At the r2SCAN level, CaNiRuP₂ [I4̄m2, No. 119] shows a unit-cell volume (10 atoms) of 150.3 Å³ and a volume per atom of 15.03 Å³.
According to PBE, antifluorite potassium selenide has a unit-cell volume (Z = 4) of 465.9 Å³.
At the LDA level, neodymium tetraboride [P4/mbm, No. 127] shows a unit-cell volume (Z = 4) of 206.8 Å³ and a volume per atom of 10.34 Å³.
At the r2SCAN-L level, ZrInSeS [R3m] shows a unit-cell volume (hexagonal axes, Z = 3) of 298.9 Å³.
According to r2SCAN, TcSb [P213] has a unit-cell volume (8 atoms) of 144.6 Å³.
According to r2SCAN, Fe₃TiTe₄ [P4̄3m, No. 215] has a unit-cell volume (Z = 1) of 217.8 Å³.
According to r2SCAN+D3(BJ), NaCl-type lutetium monosulfide has a unit-cell volume of 151.1 Å³ and a number of formula units Z of 4.
At the HSE06 level, Cs₂Co₄Se₃S [Amm2, No. 38] (remark: doubtful) shows a unit-cell volume (20 atoms) of 477.6 Å³.
According to MACE-MPA-0 (machine-learned potential), Sr₂GaO₃H [I4mm, No. 107] has a unit-cell volume (14 atoms) of 198.4 Å³.
At the revTPSS level, delafossite LaCuO₂ [R3̄m, No. 166] shows a unit-cell volume (hexagonal axes) of 217.1 Å³, a number of formula units Z of 3 and a volume per atom of 18.09 Å³.
According to r2SCAN+U, FeV₃O₈ [C2, No. 5] has a unit-cell volume (24 atoms) of 540.7 Å³.
At the PBEsol level, Mg2SiGeP3Bi [P1] shows a unit-cell volume (8 atoms) of 189.0 Å³ and a volume per atom of 23.63 Å³.
At the r2SCAN+U level, TiVO₃ [P1, No. 1] shows a unit-cell volume (Z = 4) of 208.6 Å³.
At the r2SCAN level, Ga₇P₂As₂Sb₃ [R3m, No. 160] shows a unit-cell volume (hexagonal axes) of 1032 Å³ and a number of formula units Z of 3.
According to r2SCAN, LaTa₂O₆ [C2/m, No. 12] has a unit-cell volume (18 atoms) of 256.0 Å³ and a volume per atom of 14.22 Å³.
According to PBEsol, MgCrB4 [Pbam] has a unit-cell volume of 208.8 Å³ and a number of atoms in the cell of 24.